Computed values

| Formula | Symmetry | Method | Result |
|---|---|---|---|
| CdCON2H4Cl2 | P-1 | r²SCAN+rVV10 | density 2.88 g/cm³; E_compound − E_competing phases 11 meV per atom; cohesive energy of the solid 3.86 eV atom⁻¹ |
| BaB2Se4 | I4/m | r²SCAN | K_0 27 GPa |
| rhombohedral YMg2Au4Al intermetallic | R-3m, No. 166 | r²SCAN | absorptive part of the interband relative permittivity at 0.5 eV 90; absorptive part of the interband relative permittivity at 0.75 eV 46; absorptive part of the interband relative permittivity at 1 eV 36; absorptive part of the interband relative permittivity at 1.25 eV 35; absorptive part of the interband relative permittivity at 1.5 eV 25; absorptive part of the interband relative permittivity at 2 eV 18 |
| rhombohedral sodium barium phosphide Na4BaP2 | R-3m, No. 166 | GGA-PBEsol | direction-averaged hole mass m_h (harmonic mean) 0.713 m_0; G_Hill 19.07 GPa; Hill-averaged Young's modulus 47.45 GPa; elastic stiffness c11 64.92 GPa; elastic stiffness c12 22.85 GPa |